Calculated properties

- tungsten digermanide in Pnma: DFT-r2SCAN plasma energy 1.6 eV, root mean square Fermi speed 0.38 ×10⁶ m/s, coupling weighted logarithmic mean phonon energy 21 meV, coupling weighted root mean square phonon energy 24 meV, lambda times mean square phonon energy 47 meV², phonon energy below which half of lambda lies 24 meV
- MgZn2F6 in P-31m, conduction electrons: r2SCAN+SOC Seebeck coefficient at 300 K (doping 1e+18 per cm³) -405 μV/K, Seebeck coefficient at 300 K (doping 1e+19 per cm³) -214 μV/K, Seebeck coefficient at 300 K (doping 1e+20 per cm³) -69 μV/K
- molybdenum diphosphide in Cmc2_1: DFT-r2SCAN mean Bader basin volume (Mo) 13.2 Å³, mean Bader basin volume (P) 15.5 Å³
- magnesium sulfide in R3m, (11-20) surface plane, top layer MgS, then MgS, from the bulk band edges: DFT-HSE06 surface electron affinity 2.68 eV
- Sc6FeRh5 in Immm: DFT-r2SCAN states at the Fermi level per eV per atom of its element (Sc 3d) 0.19, states at the Fermi level per eV per atom of its element (Fe 3d) 0.32, states at the Fermi level per eV per atom of its element (Rh 4d) 0.13
- C26H34N8NiO6S2 in P-1: r2SCAN+rVV10 quadrupole coupling size (S) 35.7 MHz, highest NQR line (S) 17.9 MHz
- Zr2ZnAl in Cmmm: DFT-r2SCAN volume 18.8 Å³/atom
- In2AsP in P-4m2: DFT-r2SCAN bulk modulus 63 GPa
- Sr3CuSb2O9 in C2/m: DFT-r2SCAN volume 12.8 Å³/atom
- V6NiPt in Pm-3: DFT-r2SCAN net magnetic moment 0.00 μB/atom
- aluminum nitride (10-10) [P6_3mc] deposited on samarium oxysulfide (01-11) [P-3m1]: r2SCAN+rVV10 work of separation 1.47 J/m², shortest distance across 1.73 Å, interface dipole 0.787 eV
- MnAl2Si in P4_2/mnm, gap: own, wavelength: 365, period: 100, width: 30, height: 150: r2SCAN with the gap of VASP's r2SCAN, with independent particles film's refractive index n at 365 nm 3.95, film's extinction coefficient k at 365 nm 2.27